compound	symmetry	system	theory	remark	result
Tm2O2(CN2)	P-3m1, No. 164	temp. 300 K	DFT-r2SCAN	-	median free path ℓ of the phonons that carry heat 28 nm; median velocity of the phonons responsible for heat conduction 2.6 km/s; median phonon lifetime (heat-carrying modes) 10 ps
K3PtIn3O8	R-3m	-	DFT-r2SCAN	-	energy above the convex hull 0.0 meV per atom; cohesive energy E_c 4.18 eV/atom; density ρ 5.78 g/cm^3; formation enthalpy with spin-orbit coupling -1.640 eV/atom
amorphous Si18Ge17Te65	-	-	r2SCAN with HSE06's shift	a learned potential made the glass	index of refraction at 1550 nm 3.569
Ag3ZrS4	P-43m, No. 215	-	r2SCAN+rVV10	-	ΔE_f -0.54 eV/atom
Ba5Nb5O14	P2/m, No. 10	-	DFT-r2SCAN	-	average volume of barium atoms by Bader partitioning 21.7 Å3; average volume of niobium atoms by Bader partitioning 11.9 Å3; average volume of oxygen atoms by Bader partitioning 12.6 Å3
LaMgGa	Pnma, No. 62	-	DFT-r2SCAN	-	density of states at the Fermi energy 0.33 per eV per atom
Ti2PdC	R-3m, No. 166	-	DFT-r2SCAN	-	average volume of titanium atoms by Bader partitioning 9.3 Å3; average volume of palladium atoms by Bader partitioning 21.3 Å3; average volume of carbon atoms by Bader partitioning 12.5 Å3
Sc3HfN4	Pm-3m, No. 221	-	DFT-PBEsol	-	ΔE_f -2.10 eV/atom